Calculated properties

According to WC, Ni$_4$Ag$_3$ (I4/mmm) (remark: another spin order may be lower) has a magnetic moment per formula unit of 1.99 μB. According to r²SCAN+rVV10, Bi$_4$Sb$_3$Te (R3m) has a total spin moment per formula unit of 0.00 μB.